Calculated properties

1. orthorhombic strontium manganese hafnium oxide (SrMnHf2O6) [Pmc2_1, no. 26], double counting: following, kelvin: 600: PBEsol+DMFT at 600 K, paramagnetic paramagnetic DFT+DMFT gap 5.0 eV, maximum persistent local moment μ_loc (one Cartesian component, paramagnetic DMFT) 4.8 μ_B, largest equal-time local moment along one axis in DMFT 4.86 μ_B